Simulation summary

compound & symmetry & functional & C15 [GPa] \\
\hline
CdO24P6Zr4 & R-3 & r2SCAN & -0.3 \\